{"compound": "amorphous La49Hf26Ba25 oxynitride with 13% N", "method": "r2SCAN+rVV10", "remark": "a learned potential made the glass; this method failed its lab check; its conductivities tend to be low", "Allen-Feldman thermal conductivity (100 K) [W/(m K)]": 0.387, "Allen-Feldman thermal conductivity (150 K) [W/(m K)]": 0.493, "Allen-Feldman thermal conductivity (200 K) [W/(m K)]": 0.563, "Allen-Feldman thermal conductivity (250 K) [W/(m K)]": 0.609, "Allen-Feldman thermal conductivity (400 K) [W/(m K)]": 0.676, "Allen-Feldman thermal conductivity (500 K) [W/(m K)]": 0.695}
{"compound": "alpha-gallium nitride", "system": "Zn_{Ga}-Be_{Ga} associate", "method": "HSE06", "remark": "the host may rearrange around Be_Ga–Zn_Ga(+1)", "transition level above valence band (+1/-1) [eV]": 0.50, "transition level below conduction band (+1/-1) [eV]": 2.70}
{"compound": "K2IrTa3O12", "space_group": "R-3m", "method": "r²SCAN", "energy of formation [eV/atom]": -2.32}
{"compound": "Mg2Cr3TiS8", "space_group": "R-3m", "system": "at 600 K", "method": "r²SCAN", "lattice thermal conductivity within one 100 nm grain (a) [W/(m K)]": 3.9, "lattice thermal conductivity within one 100 nm grain (b) [W/(m K)]": 3.9, "lattice thermal conductivity within one 100 nm grain (c) [W/(m K)]": 3.6}
{"compound": "Ge₂Ir₂Sr", "space_group": "I4/mmm, tetragonal", "method": "r²SCAN", "shear modulus [GPa]": 72.5, "Young's modulus [GPa]": 177, "Poisson ratio": 0.22, "density [g/cm³]": 10.8, "hydrostatic bulk modulus [GPa]": 97.7, "universal anisotropy index": 0.51}
{"compound": "NbS₂/PtSe₂ monolayer", "method": "r2SCAN+rVV10", "unrelaxed work of separation [J/m²]": 0.311, "spacing [Å]": 3.19, "work function of the contact [eV]": 6.31, "change of vacuum level on adding the sheet [eV]": -0.601}
{"compound": "P₂Pd₄SbSr", "space_group": "P4/mmm, tetragonal", "system": "121Sb Mössbauer resonance", "method": "r²SCAN", "isomer shift against InSb (Sb) [mm/s]": 1.50, "quadrupole coupling (Sb) [mm/s]": -3.02, "field gradient Vzz (Sb) [×10²¹ V/m²]": 6.89, "field gradient's asymmetry (Sb)": 0.00}
{"compound": "RbInO", "space_group": "Cmcm", "method": "r²SCAN", "volume [Å³/atom]": 22.2}
{"compound": "Cm6HfO12", "space_group": "R-3", "method": "HSE06", "calculated band gap [eV]": 0.00}
{"compound": "cubic diamond (carbon)", "system": "Cᵢ-P_{C} associate", "method": "HSE06", "remark": "the host may rearrange around P_C–C_i(-1)", "binding energy (positive if they attract) (P_C(0) + C_i(-1) → P_C–C_i(-1)) [eV]": 5.80}
{"compound": "I₅Na₃Rb₂", "space_group": "C2/m, monoclinic", "method": "r2SCAN+rVV10", "volume [Å³/atom]": 39.6}
{"compound": "GeMg₂N₄Sn", "space_group": "Pmn2₁, orthorhombic", "method": "r²SCAN", "bulk over shear modulus": 1.90, "longitudinal sound speed [km/s]": 7.22, "transverse sound speed [km/s]": 4.01, "mean sound speed [km/s]": 4.47, "Debye temperature [K]": 570, "minimum lattice thermal conductivity [W/(m K)]": 1.6}
{"compound": "SrAuIn2Ge", "space_group": "I4mm", "method": "PBEsol", "resistivity times mean free path, ρλ (along c) [10⁻¹⁶ Ω m²]": 50.11}
{"compound": "Bi2Ge2S5", "space_group": "P-3m1", "system": "holes", "method": "HSE06 + spin-orbit coupling", "Seebeck coefficient at 900 K (doping 1e+18 per cm³) [μV/K]": 120, "Seebeck coefficient at 900 K (doping 1e+19 per cm³) [μV/K]": 429, "Seebeck coefficient at 900 K (doping 1e+20 per cm³) [μV/K]": 316, "Seebeck coefficient at 900 K (doping 1e+21 per cm³) [μV/K]": 131}
{"compound": "Cl₆CsFeSb", "space_group": "C2, monoclinic", "method": "HSE06", "calculated least direct gap [eV]": 3.70, "calculated band gap with spin-orbit coupling [eV]": 3.54}
{"compound": "FeNi₁₄Ru", "space_group": "Amm2, orthorhombic", "method": "r²SCAN", "energy of formation [eV/atom]": 0.03}
{"compound": "Hg₃SSeTe", "space_group": "Cm, monoclinic", "method": "r²SCAN", "remark": "without LO-TO splitting", "top optical phonon [cm-1]": 241}
{"compound": "LiNO₂", "space_group": "Imm2, orthorhombic", "method": "r²SCAN", "volume [Å³/atom]": 9.9}
{"compound": "amorphous Ti63W23B14", "method": "r²SCAN", "remark": "a learned potential made the glass; some cells are partly ordered; this method failed its lab check", "total thermal conductivity at 300 K [W/(m K)]": 4.75, "electronic thermal conductivity at 300 K [W/(m K)]": 4.14, "vibrational thermal conductivity at 300 K [W/(m K)]": 0.61}
{"compound": "rhombohedral barium titanate", "space_group": "R3m, rhombohedral", "system": "Tiᵢ", "method": "HSE06", "zero phonon line (hole capture at charge +3) [eV]": 2.23, "relaxation energy (hole capture at charge +3) [eV]": 0.84, "emission peak if radiative (hole capture at charge +3) [eV]": 1.39, "emission width at 300 K (hole capture at charge +3) [eV]": 0.59}
{"compound": "Al₃PdZr₂", "space_group": "P6₃/mmc, hexagonal", "method": "r²SCAN", "states at the Fermi level [per eV per atom]": 0.50}
{"compound": "Au₅GeSn", "space_group": "P4/mmm, tetragonal", "method": "r²SCAN", "bulk modulus [GPa]": 106}
{"compound": "Li4IrO4", "space_group": "I4/m", "method": "HISS", "remark": "not the ground state; without LO-TO splitting", "top optical phonon [cm-1]": 789}
{"compound": "KO₈S₂Yb", "space_group": "P1̄, triclinic", "method": "r²SCAN", "hole mass (along b) [m_e]": 3.7, "hole mass (at 17° from [101]) [m_e]": 42}